[r2SCAN] Ca6AgZn2 (Immm): energy above the convex hull = 39 meV per atom, E_coh per atom = 2.19 eV atom⁻¹, DOS at the Fermi level = 0.78 per eV per atom, band value of the electronic specific heat coefficient = 16.47 mJ/(mol K²), ρ_calc = 2.84 g/cm³